Simulation summary

Formula, Symmetry, System, Functional, Result, experimental value
trigonal Sn₂TiSr₂BaO₉, "P3m1, no. 156", -, G0W0+BSE, binding energy of the lowest direct exciton 0.876 eV; refractive index at 589 nm with excitons 2.151, -
BiGaF6, R-3, "+1% biaxial strain in the (11-20) plane, other dimensions held", HSE06+BSE, binding energy of the lowest direct exciton 1.308 eV; energy of the lowest bright exciton 5.332 eV; refractive index at 589 nm with excitons 1.695, -
Mo2S2SeTe, C2/m, "sheet, 1 layer", HSE06+BSE, binding energy of the lowest direct exciton 0.498 eV; energy of the lowest bright exciton 1.529 eV, -
Sc4SiO8, C2/m, -, HSE06+BSE, binding energy of the lowest direct exciton 0.625 eV; energy of the lowest bright exciton 4.817 eV; refractive index at 589 nm with excitons 2.052, -
cubic NO₂, "Im3̄, no. 204", at 3 GPa, HSE06+BSE, binding energy of the lowest direct exciton 3.374 eV; energy of the lowest bright exciton 3.351 eV, -
trigonal NbTaZnSr₃O₉, "P3m1, no. 156", -, G0W0+BSE, binding energy of the lowest direct exciton 0.721 eV; energy of the lowest bright exciton 4.628 eV; refractive index at 589 nm with excitons 2.171, -
trigonal CdRbSbCl₆, "P312, no. 149", "+2.4% biaxial strain in the (0001) plane, other dimensions held", HSE06+BSE, binding energy of the lowest direct exciton 1.022 eV; energy of the lowest bright exciton 3.309 eV; refractive index at 589 nm with excitons 2.042, -
rhombohedral COSe, "R3m, no. 160", on the lattice of COS, G0W0+BSE, binding energy of the lowest direct exciton 3.294 eV; energy of the lowest bright exciton 6.705 eV; refractive index at 589 nm with excitons 1.688, -
rhombohedral SnSrNa₂Br₆, "R3, no. 146", -, HSE06+BSE, binding energy of the lowest direct exciton 0.702 eV; energy of the lowest bright exciton 3.553 eV; refractive index at 589 nm with excitons 2.200, -
monoclinic Ta₂InYO₈, "P2, no. 3", on the lattice of LaYTa2O8, HSE06+BSE, binding energy of the lowest direct exciton 0.648 eV; reflectance at 589 nm 14.20 %; refractive index at 589 nm 2.209, -
rhombohedral AlSCl, "R3m, no. 160", "+1.6% uniaxial strain along [11-20], other dimensions held", HSE06+BSE, binding energy of the lowest direct exciton 0.519 eV; energy of the lowest bright exciton 4.462 eV; onset of strong absorption (10 per μm) 4.377 eV; reflectance at 589 nm 12.59 %; refractive index at 589 nm 2.100, -
C14H24Sn2, C2/m, -, HSE06+BSE, binding energy of the lowest direct exciton 2.402 eV; energy of the lowest bright exciton 4.884 eV; refractive index at 589 nm with excitons 1.749, -
monoclinic Zr₂Y₂O₇, "C2/m, no. 12", -, HSE06+BSE, binding energy of the lowest direct exciton 0.701 eV; refractive index at 589 nm with excitons 2.007, -
rhombohedral HgBeS₂, "R3m, no. 160", "(112̄0) face, 3.7 Å film", HSE06+BSE, binding energy of the lowest direct exciton 1.524 eV; energy of the lowest bright exciton 2.010 eV, -
SrO2, Cmcm, -, HSE06+BSE, binding energy of the lowest direct exciton 2.595 eV, -
monoclinic MgGeO₃, "P2₁/m, no. 11", "+3.6% biaxial strain in the (001) plane, other dimensions held", HSE06+BSE, binding energy of the lowest direct exciton 0.947 eV; energy of the lowest bright exciton 4.138 eV; refractive index at 589 nm with excitons 1.754, "unstrained MgGeO3 (phase not stated): refractive index 1.755 (at 589 nm, middle principal value)"